Gd3Lu5O12 (No. 1) / r2SCAN and HSE06 / frequency of the strongest IR mode 279 cm-1 / band strength A of the most intense IR absorption 2125 km/mol / summed IR intensity ΣI_IR 15409 km/mol / ωLO,max 614 cm-1
AgCO2 (P21/c) / r²SCAN / frequency of the strongest IR mode 1576 cm-1 / band strength A of the most intense IR absorption 1111 km/mol / summed IR intensity ΣI_IR 1721 km/mol / ωLO,max 1665 cm-1
Hf2Pt2GaSb (No. 122) / r²SCAN / frequency of the strongest IR mode 170 cm-1 / band strength A of the most intense IR absorption 342 km/mol / summed IR intensity ΣI_IR 780 km/mol / ωLO,max 202 cm-1
LuNbO4 (No. 13) / r²SCAN / frequency of the strongest IR mode 660 cm-1 / band strength A of the most intense IR absorption 1415 km/mol / summed IR intensity ΣI_IR 6410 km/mol / ωLO,max 842 cm-1
Sr(BF4)2 (No. 164) / r2SCAN+rVV10 and r2SCAN / frequency of the strongest IR mode 993 cm-1 / band strength A of the most intense IR absorption 3018 km/mol / summed IR intensity ΣI_IR 4739 km/mol / ωLO,max 1248 cm-1
CaTi4O9 (P4/n) / r²SCAN / frequency of the strongest IR mode 447 cm-1 / band strength A of the most intense IR absorption 3574 km/mol / summed IR intensity ΣI_IR 13709 km/mol / ωLO,max 1035 cm-1
α-TeO2 / r²SCAN / frequency of the strongest IR mode 584 cm-1 / band strength A of the most intense IR absorption 939 km/mol / summed IR intensity ΣI_IR 3574 km/mol / ωLO,max 800 cm-1
Cs3Cr2Cl9 (No. 194) / r2SCAN+U+rVV10 and HSE06 / frequency of the strongest IR mode 354 cm-1 / band strength A of the most intense IR absorption 651 km/mol / summed IR intensity ΣI_IR 1467 km/mol / ωLO,max 374 cm-1
LiTi2(PO4)3 (R-3c) / r²SCAN / frequency of the strongest IR mode 993 cm-1 / band strength A of the most intense IR absorption 4746 km/mol / summed IR intensity ΣI_IR 27646 km/mol / ωLO,max 1254 cm-1
wurtzite GaSb (P63mc) / r2SCAN+rVV10 and r2SCAN / frequency of the strongest IR mode 227 cm-1 / band strength A of the most intense IR absorption 112 km/mol / summed IR intensity ΣI_IR 178 km/mol / ωLO,max 235 cm-1 [experiment: GaSb (F-43m): zone-centre LO phonon 7.3 THz]
FeNbF6 (P-1) / r2SCAN+U and HSE06 / frequency of the strongest IR mode 534 cm-1 / band strength A of the most intense IR absorption 814 km/mol / summed IR intensity ΣI_IR 2946 km/mol / ωLO,max 670 cm-1
ScIn2AlO6 (R3) / r²SCAN / frequency of the strongest IR mode 417 cm-1 / band strength A of the most intense IR absorption 2283 km/mol / summed IR intensity ΣI_IR 8647 km/mol / ωLO,max 706 cm-1
Ba3In2P4 (C2/c) / r2SCAN+rVV10 and r2SCAN / frequency of the strongest IR mode 226 cm-1 / band strength A of the most intense IR absorption 1208 km/mol / summed IR intensity ΣI_IR 4788 km/mol / ωLO,max 331 cm-1
Cs2HAsO4·2H2O (No. 14) / r²SCAN / frequency of the strongest IR mode 2691 cm-1 / band strength A of the most intense IR absorption 2835 km/mol / summed IR intensity ΣI_IR 14060 km/mol / ωLO,max 3425 cm-1
SrAgSbSe3 (No. 11) / r2SCAN+rVV10 and r2SCAN / frequency of the strongest IR mode 31 cm-1 / band strength A of the most intense IR absorption 718 km/mol / summed IR intensity ΣI_IR 2207 km/mol / ωLO,max 197 cm-1